Computed values

## NdPt2Ge2 in I4/mmm, tetragonal
r²SCAN results
reflectance (λ = 450 nm): 39 %
reflectance (λ = 550 nm): 44 %
reflectance (λ = 633 nm): 48 %
reflectance (λ = 650 nm): 50 %

## Sr2Ca4SeTe5 in C2/m
LC-ωPBE results
theoretical E_g: 6.73 eV

## EuUI6 in C2/c
r²SCAN+rVV10 results
atomic volume: 45.1 Å³/atom

## CsPb2PuO6 in R3
r²SCAN results
electron effective mass m_n* (density of states): 16 m_0
electron effective density of states (Nc) at room temperature: 1.6e+21 cm⁻³
energy of the next same-spin conduction band above the lowest conduction band: 0.00 eV
effective mass of a hole (m*_h): 1.8 m_0
DOS effective mass m*_DOS (holes): 6.9 m_0
valence-band effective DOS at room temperature: 4.6e+20 cm⁻³

## defect chalcopyrite HgAl2Te4
HSE06 + spin-orbit coupling results
intrinsic Seebeck coefficient at 900 K with DOS scattering: -607 μV/K

## a-Hf0.71Al0.19Zr0.1OxNy (N/(N+O) = 0.26)
r²SCAN+rVV10 results
remark: a learned potential made the glass
harmonic phonon specific heat at 100 K: 0.120 kJ/(kg K)
harmonic phonon specific heat at 150 K: 0.180 kJ/(kg K)
harmonic phonon specific heat at 200 K: 0.229 kJ/(kg K)
harmonic phonon specific heat at 250 K: 0.267 kJ/(kg K)
harmonic phonon specific heat at room temperature: 0.295 kJ/(kg K)
harmonic phonon specific heat at 400 K: 0.332 kJ/(kg K)

## Be2Zn3CdSe2Te4 in C2, monoclinic
r²SCAN results
static dielectric constant ε_0: 10.3

## In6Ga in Pbcm
r²SCAN results
ΔH_f: 0.03 eV per atom

## MgCuAgAl in F-43m, cubic
r²SCAN results
Cu–Al nearest-neighbor distance: 2.71 Å
Mg–Ag nearest-neighbor distance: 2.71 Å
Mg–Cu nearest-neighbor distance: 2.71 Å

## Sr2CuAu6Si in R-3m, rhombohedral
r²SCAN results
real part ε_1 of the complex permittivity for 633 nm light: -7.2
imaginary relative permittivity (2nk) at 633 nm: 12

## Hf4SSe6Te in Cm, monoclinic, 2D form, 1 layer
rVV10 results
cleavage energy E_cl: 0.36 J/m^2

## Ba4Au3S in Pm, monoclinic
r²SCAN results
number of 5p electrons per barium atom in filled states: 6.0
barium 5p band centre (filled states only, Fermi level at zero): -14.38 eV
number of 5d electrons per gold atom in filled states: 9.8
gold 5d band centre (filled states only, Fermi level at zero): -4.71 eV
number of 3p electrons per sulfur atom in filled states: 5.5
sulfur 3p band centre (filled states only, Fermi level at zero): -3.38 eV

## Li3UO4 in P2/c, monoclinic
r²SCAN results
largest on-site spin moment: 1.100 μB

## Ti2VPd in Fm-3m, double counting: fixed, bands: r2scan, kelvin: 600
r²SCAN+DMFT at 600 K with a fixed double counting results
percentage of magnetic-ion-derived states at the poorer edge of the DMFT gap E_g, reported as 0 if E_g is zero or set by a wide band: 0.00 %

## Pa3Ni4Si4 in Immm, orthorhombic
r²SCAN results
ρλ figure of merit along the worst transport axis: 25.8 ×10⁻¹⁶ Ω m²

## Tl2OsBr2Cl4 in C2/m
r²SCAN+rVV10 results
E_hull: 3 meV/atom
cohesion energy: 3.26 eV per atom
crystal density: 6.22 g/cm³
DFT+SOC formation energy: -0.835 eV per atom